DFT results

According to r2SCAN meta-GGA, CaScIr4B4 in F222 has a unit cell volume (40 atoms) of 571.2 Å³.

According to HSE06 hybrid DFT, monoclinic Mg2SnSi2O8 in C2/m, #12 has a conventional cell volume (Z = 2) of 262.0 Å³.

At the r2SCAN meta-GGA level, rhombohedral ZnSiP2 in R3m, #160 shows a unit-cell volume (hexagonal axes) of 229.0 Å³ and a number of atoms in the cell of 12.

At the r2SCAN+rVV10 level, HgSn2As2 in R-3m shows a unit cell volume (hexagonal axes, Z = 3) of 380.6 Å³.

At the PET-MAD-S 1.6 (machine-learned potential) level, monoclinic Hg2Ge2P3As in C2, #5 shows a unit cell volume (16 atoms) of 369.7 Å³.

At the r2SCAN meta-GGA level, Ca2Rh4InGe3 in P-4m2 shows a cell volume (10 atoms) of 185.4 Å³ and a volume per atom of 18.54 Å³.

At the r2SCAN meta-GGA level, tetragonal NaLiH2 in P4/mmm, #123 shows a volume of the unit cell (4 atoms) of 44.90 Å³.

At the DFT (PBEsol) level, rhombohedral In4AlNSb4 in R3m, #160 shows a conventional cell volume (hexagonal axes, 30 atoms) of 883.0 Å³.